First-principles data

Calculations on GeSiW2 [Pmm2] with MACE-MPA-0 (machine-learned potential) yield a unit cell volume of 61.92 Å³, a number of formula units Z of 1 and a volume per atom of 15.48 Å³.

Calculations on lutetium iridium boride (Lu2Ir3B6) [Cmmm] with r2SCAN yield a unit cell volume of 254.5 Å³ and a number of formula units Z of 2.

With LDA, we obtain for CdPbSSe [Pmm2] a unit cell volume of 120.7 Å³ and a number of atoms in the cell of 4.

With PBEsol, we obtain for tantalum copper carbide (Ta2Cu2C) [R-3m] a unit cell volume (hexagonal axes, Z = 3) of 200.2 Å³.

Calculations on intermetallic V5Pd7 [C2/m] with PET-OMat-S (machine-learned potential) yield a unit cell volume (24 atoms) of 344.8 Å³ and a volume per atom of 14.37 Å³.

With LDA, we obtain for intermetallic Al3NiRh [P3m1] a unit cell volume (5 atoms) of 70.61 Å³.

Calculations on GeSi [P3m1] with HSE06 yield a unit cell volume of 213.7 Å³ and a number of formula units Z of 5.

With PBEsol, we obtain for Ge2NiPt3Si2 [Pm] a unit cell volume (8 atoms) of 118.4 Å³.

With PBE, we obtain for Pd7Ga3 [C2/m] a unit cell volume (Z = 2) of 301.8 Å³.

With r2SCAN, we obtain for scandium lutetium aluminum selenide (ScLuAl2Se6) [P21/c] a unit cell volume of 466.7 Å³, a number of formula units Z of 2 and a volume per atom of 23.33 Å³.

With LDA, we obtain for Cd3Se2Te2Zn [Cm] a unit cell volume of 460.2 Å³ and a number of formula units Z of 2.

With rev-vdW-DF2, we obtain for Cl4Dy2MgO2 [P-3m1] a unit cell volume (9 atoms) of 184.5 Å³.

With PBE, we obtain for antifluorite K2Se [Fm-3m] a unit cell volume of 464.3 Å³ and a number of atoms in the cell of 12.

With r2SCAN+rVV10, we obtain for CHLiO2 [C2/c] a unit cell volume (Z = 32) of 1856 Å³.

With SCAN, we obtain for intermetallic YAu3 [Pmmn] a unit cell volume of 155.4 Å³ and a number of formula units Z of 2.

Calculations on ruthenium cobalt silicide (RuCoSi2) [P4/mmm] with MACE-MPA-0 (machine-learned potential) yield a unit cell volume of 46.49 Å³ and a number of atoms in the cell of 4.